{"compound": "Fe6PbSi", "space_group": "P4/mmm", "method": "r2SCAN", "volume of the conventional unit cell (Z = 1) [Å³]": 105.0}
{"compound": "HfSi8Zr3", "space_group": "P-1", "method": "r2SCAN", "volume of the conventional unit cell [Å³]": 398.6, "number of formula units Z": 2, "volume per atom [Å³]": 16.61}
{"compound": "AlPt3", "space_group": "R-3m", "method": "mBEEF", "volume of the conventional unit cell (hexagonal axes) [Å³]": 169.3, "number of formula units Z": 3, "volume per atom [Å³]": 14.11}
{"compound": "GeIn4O8", "space_group": "C2/m", "method": "MACE-MPA-0 (machine-learned potential)", "volume of the conventional unit cell [Å³]": 367.7, "number of atoms in the cell": 26}
{"compound": "O2Si", "space_group": "C2", "method": "PET-OMAD-S (machine-learned potential)", "volume of the conventional unit cell (Z = 8) [Å³]": 414.2, "volume per atom [Å³]": 17.26}
{"compound": "CuInP4Sn2", "space_group": "I-4", "method": "PBE", "volume of the conventional unit cell (Z = 2) [Å³]": 390.6, "volume per atom [Å³]": 24.41}
{"compound": "hcp Zr", "method": "PBEsol", "volume of the conventional unit cell (2 atoms) [Å³]": 44.98}
{"compound": "PtNi7", "space_group": "Fm-3m", "method": "PBEsol", "volume of the conventional unit cell [Å³]": 354.8, "number of atoms in the cell": 32, "volume per atom [Å³]": 11.09}
{"compound": "BCaLuO4", "space_group": "P2_1/m", "method": "r2SCAN", "volume of the conventional unit cell [Å³]": 177.1, "number of atoms in the cell": 14}
{"compound": "CdLiO2Rb", "space_group": "P3m1", "method": "PBEsol", "volume of the conventional unit cell (5 atoms) [Å³]": 76.35}
{"compound": "CdS2SeZn2", "space_group": "Imm2", "method": "optB88-vdW", "volume of the conventional unit cell (12 atoms) [Å³]": 278.1}
{"compound": "CdEuGeSe4", "space_group": "Ama2", "method": "PBE", "volume of the conventional unit cell [Å³]": 782.9, "number of atoms in the cell": 28, "volume per atom [Å³]": 27.96}